Calculated properties

Mg5Se4S (space group Immm), Mg vacancy, site 2a at 0 0 0; r2SCAN with HSE06 band edges (remark: further charges may be stable); number of unpaired spins in charge state +2 0.00; number of unpaired spins in charge state -1 1; number of unpaired spins in charge state -2 0.00
Mg2TaN3 (space group No. 12), vacant N site, site 8j at 0.25 0.17 0.27; r2SCAN with HSE06 band edges (remark: further charges may be stable); number of unpaired spins in charge state +3 0.00; number of unpaired spins in charge state +2 1; number of unpaired spins in charge state +1 0.00